Computed values

At the hybrid DFT (HSE06) level, Ti on Hf's site in amorphous HfAl2O5 (remark: this method missed its lab check; a learned potential made the glass; only 3 of 6 sites gave a value; often inside a band) shows a site-to-site standard deviation of the vertical transition level (-1 → -2) relative to the valence band maximum of 0.19 eV. According to hybrid DFT (HSE06), a Gd_La center in amorphous La18.18Si18.18O63.64 (remark: this method missed its lab check; a learned potential made the glass) has a site-to-site standard deviation of the vertical transition level (+1 → 0) relative to the valence band maximum of 0.74 eV.